First-principles data

[r2SCAN+rVV10] C10H4S4 (C2221): average Bader volume per C atom = 10.8 Å3, average Bader volume per H atom = 6.1 Å3, average Bader volume per S atom = 25.1 Å3
[r²SCAN] strontium aluminum silicide (Sr5Al5Si) (No. 187): incompressibility = 40 GPa
[r²SCAN] gold zirconium nitride (AuZr6N4) (No. 63): ρλ product along the least favorable axis = 30.8 ×10⁻¹⁶ Ω m²
[r2SCAN+rVV10] film of Cu(001) on Hf-terminated SrHfO3(101) (orthorhombic perovskite type) (remark: this method failed a lab check: a work of adhesion's change between two substrates): work of separation (WoS) = 1.37 J m-2, adhesion work (no more than twice the surface energy of the metal) = 1.37 J m-2, Young–Dupré contact angle = 109 deg